Calculated properties

compound  symmetry  theory  result
Ta1 W8  I4/mmm  r2SCAN  volume of the unit cell 291.0 Å³; number of formula units Z 2
CsCl-type TlI  Pm-3m  r2SCAN0  conventional cell volume (2 atoms) 76.36 Å³
Cu1 Nb1 Zr1  P4/nmm  r2SCAN  unit cell volume (6 atoms) 105.0 Å³
Ga1 In1 O6 Sc2  P-3m1  vdW-DF-C09  cell volume V 123.0 Å³; number of atoms in the cell 10; volume per atom 12.30 Å³
Al1 Cu2 Ga1 Se4  I-4  PBEsol  conventional cell volume (16 atoms) 342.9 Å³
Au1 Pb4  Fd-3m  MS2  volume of the unit cell (Z = 8) 1253 Å³; volume per atom 31.31 Å³
As1 Mg1 Pd1  I4/mmm  PBEsol  volume of the unit cell (Z = 4) 208.9 Å³
Ga1 Hg1 Sb1 Te1  R3m  r2SCAN+rVV10  unit cell volume (hexagonal axes, Z = 3) 376.9 Å³
CuGeTe  Pmn21  r2SCAN+SOC  unit cell volume 127.2 Å³; number of atoms in the cell 6
Co3Cu3Sb2  P-4m2  MACE-MPA-0 (machine-learned potential)  unit cell volume (Z = 1) 108.3 Å³
Mo1 Se2 Te2 Zr1  P3m1  rVV10  unit cell volume (Z = 1) 155.2 Å³
BaZrSiO5  C2/c  r2SCAN  unit cell volume 460.2 Å³; number of formula units Z 4
Al1 Fe3  I4/mmm  SevenNet-l3i5 (machine-learned potential)  unit cell volume 191.9 Å³; number of atoms in the cell 16; volume per atom 12.00 Å³
ZrWO4  P4/mmm  PET-OMat-S (machine-learned potential)  cell volume (Z = 1) 65.90 Å³
GeAsS  Pnna  r2SCAN+rVV10  unit-cell volume 579.8 Å³; number of formula units Z 8
B1 P1  P63/mmc  PBE  cell volume V 41.27 Å³; number of atoms in the cell 4
Br1 Cl1 Cu1 O2 Sr2  I4mm  r2SCAN  volume of the unit cell 264.8 Å³; number of formula units Z 2
As1 Pb4  I4/mmm  PBEsol  unit cell volume 279.7 Å³; number of atoms in the cell 10; volume per atom 27.97 Å³
Ge3 Yb2 Zn3  C2/m  r2SCAN  cell volume 613.4 Å³; number of atoms in the cell 32; volume per atom 19.17 Å³
Ga1 In1 Te3  Cmc21  HSE06+D3(BJ)  conventional cell volume (20 atoms) 605.1 Å³
Hf3CrN4  R-3m  SevenNet-0 (machine-learned potential)  cell volume V (hexagonal axes) 261.4 Å³; number of formula units Z 3
Ni5B3  Pnma  r2SCAN  volume of the conventional unit cell 274.2 Å³; number of atoms in the cell 32; volume per atom 8.570 Å³
Fe1 Lu1 Ni4  F-43m  r2SCAN  unit-cell volume 310.8 Å³; number of atoms in the cell 24
Na6MoAs4  P63mc  r2SCAN+rVV10  volume of the conventional unit cell 544.3 Å³; number of atoms in the cell 22
HgGeSb2  Cmmm  r2SCAN+rVV10  unit cell volume (Z = 4) 526.7 Å³
BaSrZrS2Te2  Cmcm  PBEsol  cell volume (Z = 4) 827.9 Å³
Be1 Os2 Si1  Fm-3m  PBEsol  conventional cell volume 187.9 Å³; number of formula units Z 4
Ba2 H3 N1 O6  P-62m  PBE+D3(BJ)  unit cell volume (12 atoms) 161.0 Å³; volume per atom 13.42 Å³
Mg18Zn17SnSe18S18  P3m1  HSEsol  conventional cell volume 1636 Å³; number of atoms in the cell 72
Ba1 Ge6 Pd2 Sr1  Amm2  LDA  volume of the unit cell 402.9 Å³; number of atoms in the cell 20
Si1 Ti1  R-3m  PBE  unit cell volume (hexagonal axes) 90.72 Å³; number of atoms in the cell 6
KAu3Te2  P-3m1  r2SCAN+rVV10  volume of the conventional unit cell 187.0 Å³; number of atoms in the cell 6